DFT results

Na2ClBr (space group P4/mmm); PBEsol; unit cell volume: 96.11 Å³; number of formula units Z: 1; volume per atom: 24.03 Å³
Pt2Mg3 (space group P-3m1); PBEsol; cell volume V: 91.23 Å³; number of formula units Z: 1; volume per atom: 18.25 Å³
Mn2TiO4 (space group P4322); r2SCAN+U; cell volume: 326.8 Å³; number of atoms in the cell: 28
LiInPI (space group R3m); PBE; unit cell volume (hexagonal axes, Z = 3): 332.5 Å³
tetragonal La1 P2 Rh2 (space group P4/nmm, #129); PBEsol; volume of the unit cell (Z = 2): 164.8 Å³
trigonal Al5 Ga1 N6 (space group P3m1, #156); SevenNet-0 (machine-learned potential); unit cell volume (12 atoms): 129.9 Å³; volume per atom: 10.82 Å³
K2PaF7 (space group C2/c); r2SCAN; volume of the unit cell: 610.4 Å³; number of formula units Z: 4
rock salt SrO; PBE+D3; cell volume V (8 atoms): 138.0 Å³